Computed values

orthorhombic Hf4CN3 (Cmmm, no. 65)
functional: DFT (r2SCAN)
transparency bandwidth above the lowest plasmon energy: 0.00 eV
width of the energy window where the principal components of Re ε differ in sign: 0.00 eV
CIELAB chroma: 35
lightness index L*: 92
a*: -7
yellowness (b*): 34